Computed values

## rhodium (111)/tetragonal zirconia-structured zirconia (101) interface
r2SCAN+rVV10 with HSE06 band edges results
Schottky barrier to the conduction band: 2.33 eV

## MoMnC (space group P21/c), (111) surface
PBEsol results
surface energy: 2.76 J/m2

## Cu<sub>4</sub>Ni<sub>2</sub>Hf<sub>3</sub> (space group P-62m)
r2SCAN results
bulk elastic modulus: 161 GPa

## ZrBa<sub>2</sub>O<sub>2</sub>Se<sub>2</sub> (space group I4/mmm), constrained to the Sr<sub>2</sub>ZrO<sub>2</sub>Se<sub>2</sub> lattice
DD-RSH-CAM+SOC results
calculated band gap: 2.54 eV

## LaYGa2O6 (space group Pmc21)
r2SCAN results
average QTAIM charge of La: 2.14 e
average QTAIM charge of Y: 2.26 e
average QTAIM charge of Ga: 1.99 e
average QTAIM charge of O: -1.40 e

## PtW<sub>3</sub> (space group Pm-3n)
r2SCAN results
DOS near E<sub>F</sub> (about ±0.2 eV): 0.868 states/eV per atom
Voigt–Reuss–Hill shear modulus: 108.3 GPa
VRH-averaged elastic modulus E: 291.7 GPa
C<sub>11</sub>: 612.8 GPa
C<sub>12</sub>: 168.5 GPa
C<sub>44</sub>: 63.94 GPa

## Al<sub>3</sub>Pt (space group Cmcm)
r2SCAN results
intraband plasma frequency: 5.35 eV
Fermi velocity v<sub>F</sub> (rms): 8.13 ×10⁵ m/s
product of electrical resistivity ρ and carrier mean free path λ: 15.4 ×10⁻¹⁶ Ω m²
minimum unscreened plasma frequency: 4.52 eV
maximum plasma frequency: 5.88 eV
resistivity × MFP along the best axis: 12.9 ×10⁻¹⁶ Ω m²

## IrSnCuS<sub>4</sub>(100) (space group Imma), top layer S, then CuIrS<sub>2</sub>, from the bulk band edges
HSE06 results
surface electron affinity (EA): 4.83 eV

## CaRb<sub>2</sub>CsF<sub>5</sub> (space group Immm)
r2SCAN results
b-axis hole effective mass: 3.9 mₑ
m*<sub>h</sub>,a: 31 mₑ
hole eff. mass (c direction): 50 mₑ

## LuNbS2O2 (space group C2)
r2SCAN+D3(BJ) results
remark: doubtful
electron effective mass m*: 1.00 mₑ

## Sr<sub>2</sub>RaTe<sub>3</sub> (space group P-3m1)
r2SCAN+rVV10 shifted to the HSE06 gap results
n<sub>o</sub>(589 nm): 2.48
n (E ∥ c, λ = 589 nm): 2.51

## ZrScSb (space group P4/nmm)
HSEsol results
mean atomic volume: 21.6 Å^3/atom

## C10O10Re2 (space group C2/c)
rVV10 results
mean atomic volume: 15.9 Å^3/atom

## NpLa<sub>2</sub>Na<sub>3</sub>Se<sub>6</sub> (space group C2/m)
r2SCAN+rVV10 results
electron effective mass for density of states calculations: 1.4 mₑ
N<sub>c</sub> at 300 K: 4.3e+19 per cm³
E(next same-spin CB) − E(lowest CB): 0.21 eV
hole effective mass: 11 mₑ
m<sub>dh</sub>*: 9.4 mₑ
N<sub>V</sub> (300 K): 7.2e+20 per cm³

## YCuAgIn (space group F-43m)
r2SCAN results
ΔE<sub>f</sub>: -0.36 eV per atom

## C<sub>18</sub>H<sub>16</sub>N<sub>14</sub>O<sub>2</sub>Zn (space group P-1)
r2SCAN+rVV10 results
calculated slope of the minimum direct gap vs. ln(V/V<sub>0</sub>): 1.92 eV
bulk modulus: 22.1 GPa